Computed values

Task: estimate the r²SCAN result for Y$_{3}$Ni$_{8}$In [R3m, #160].
Answer: energy above the ground-state hull 26 meV per atom, cohesive energy of the solid 4.70 eV atom⁻¹, total DOS at the Fermi energy 0.72 per eV per atom, γ$_{bare}$ 20.3 mJ/(mol K²) and calculated density 8.03 g/cm3

Q: What does r²SCAN give for Pd3AuAs8 [R-3]?
A: The energy above the ground-state hull is 8 meV per atom, the cohesive energy of the solid is 3.48 eV atom⁻¹, the total DOS at the Fermi energy is 0.32 per eV per atom, the γ$_{bare}$ is 9.0 mJ/(mol K²), the calculated density is 8.24 g/cm3 and the heat of formation with spin-orbit effects included is -0.267 eV atom⁻¹.